DFT results

According to r2SCAN+rVV10, C17H14ClN3O4 (space group C2/c) has a mean Bader basin volume (C) of 10.2 Å³, a mean Bader basin volume (H) of 5.9 Å³, a mean Bader basin volume (O) of 17.3 Å³, a mean Bader basin volume (N) of 13.6 Å³ and a mean Bader basin volume (Cl) of 5.5 Å³. At the PET-OMat-S (machine-learned potential) level, Y2HgAl (space group P4/mmm) (on the lattice of Y2ZnAl) shows a bulk modulus of 81 GPa. At the r2SCAN+rVV10 level, Rb2(HTe)(SeH) (space group Pm) shows a distance to the next valence band of 0.00 eV. At the r2SCAN+rVV10 level, monoclinic AuAg2RbS2 (space group C2/m, #12) shows a distance to the next valence band of 0.15 eV. According to r2SCAN+rVV10, rhombohedral NaHoS2(10-14) on cubic ZnAl2O4(110), lattice match 2 has a work of separation of 1.24 J/m², a shortest distance across of 2.12 Å and an interface dipole of -0.868 eV. According to DFT-r2SCAN, CaRh2Ga9 (space group P6/mmm) has a states at the Fermi level of 0.22 per eV per atom. At the r2SCAN+rVV10 level, monoclinic SeO2 (space group Pm, #6) shows a calculated band gap of 3.99 eV. According to TM, C11b AlCr2 ((110)-plane biaxial strain: +1.6%, cell clamped out of plane) has a density of states within about 0.2 eV of the Fermi level of 0.840 states/eV per atom, a mean Fermi velocity of 2.785 10⁵ m/s, an energy relative to the unstrained cell of 9.023 meV/atom and a mean in-plane stress, positive in tension of 7.114 GPa. According to r2SCAN+D3(BJ), monoclinic La4C4S3O (space group Cm, #8) has a mean electron mass of 2.31 electron masses. At the DFT-r2SCAN level, trigonal Ti2ZrAg2S6 (space group P-31m, #162) shows a nearest neighbours (Ti–S) of 2.50 Å, a nearest neighbours (Zr–S) of 2.55 Å and a nearest neighbours (Ag–S) of 2.72 Å. At the r2SCAN+rVV10 level, a random solid solution of SnxNb1−xSe2 (x = 0.619) (space group P-3m1, #164) shows a mean sizes of spin moments in atomic spheres (Nb) of 0.19 μB. At the DFT-PBEsol level, a (10-10) slab of hexagonal InMgCa (space group P-62m, #189) (slab thickness = 6.9 Å) (remark: doubtful) shows a density of states within about 0.2 eV of the Fermi level of 0.838 states/eV per atom.